GaInZn (space group No. 216) by r²SCAN => permittivity at 633 nm (ε1) -39, permittivity at 633 nm (ε2) 21
AlGaHf (space group No. 65) by r²SCAN => permittivity at 633 nm (ε1) 6.0, permittivity at 633 nm (ε2) 23
Au2AgMg (space group No. 59) by r²SCAN => permittivity at 633 nm (ε1) -21, permittivity at 633 nm (ε2) 7.8
Ru2CrScC (space group No. 123) by r²SCAN => permittivity at 633 nm (ε1) 2.0, permittivity at 633 nm (ε2) 27
TlZnDy (space group No. 194) by r²SCAN => permittivity at 633 nm (ε1) -3.0, permittivity at 633 nm (ε2) 17
Ga4Zn7Ag (space group No. 164) by r²SCAN => permittivity at 633 nm (ε1) -37, permittivity at 633 nm (ε2) 24
In2BiSe4 (space group No. 74) by r2SCAN+rVV10 => permittivity at 633 nm (ε1) 11, permittivity at 633 nm (ε2) 3.5
PdBaAsO6 (space group No. 149) by r²SCAN => permittivity at 633 nm (ε1) 4.5, permittivity at 633 nm (ε2) 0.48
PbPu3H (space group No. 221) by r²SCAN => permittivity at 633 nm (ε1) 3.3, permittivity at 633 nm (ε2) 24
WNi3Pd2 (space group Cmmm) by r²SCAN => permittivity at 633 nm (ε1) -1.4, permittivity at 633 nm (ε2) 42
Cr3W4 (space group No. 191) by r²SCAN => permittivity at 633 nm (ε1) 1.9, permittivity at 633 nm (ε2) 30
CsCl-type ZnSc by r²SCAN => permittivity at 633 nm (ε1) 1.7, permittivity at 633 nm (ε2) 17
Ga5HfSc4 (space group No. 123) by r²SCAN => permittivity at 633 nm (ε1) 4.1, permittivity at 633 nm (ε2) 17
Al6PdLa (space group No. 123) by r²SCAN => permittivity at 633 nm (ε1) 1.5, permittivity at 633 nm (ε2) 26
copper(II) selenide (space group No. 63) by r²SCAN => permittivity at 633 nm (ε1) 7.5, permittivity at 633 nm (ε2) 7.9
Y4IrPd2 (space group R-3m) by r²SCAN => permittivity at 633 nm (ε1) -3.4, permittivity at 633 nm (ε2) 12
Al3Pt4Y2Si (space group No. 115) by r²SCAN => permittivity at 633 nm (ε1) -7.5, permittivity at 633 nm (ε2) 13
RuLaSb2 (space group No. 129) by r2SCAN+rVV10 => permittivity at 633 nm (ε1) -4.8, permittivity at 633 nm (ε2) 13
In2Ti6C (space group No. 225) by r²SCAN => permittivity at 633 nm (ε1) 5.6, permittivity at 633 nm (ε2) 25
Al5CuY3 (space group No. 189) by r²SCAN => permittivity at 633 nm (ε1) 2.5, permittivity at 633 nm (ε2) 26
TaSe2 (space group R-3m) by r2SCAN+rVV10 => permittivity at 633 nm (ε1) -0.90, permittivity at 633 nm (ε2) 4.4
ZnMo4GeC2 (space group No. 187) by r²SCAN => permittivity at 633 nm (ε1) 1.4, permittivity at 633 nm (ε2) 22
dysprosium arsenide (space group No. 225) by r²SCAN => permittivity at 633 nm (ε1) 7.8, permittivity at 633 nm (ε2) 10
Fe5Mn2Cr (space group No. 139) by r²SCAN => permittivity at 633 nm (ε1) -4.9, permittivity at 633 nm (ε2) 22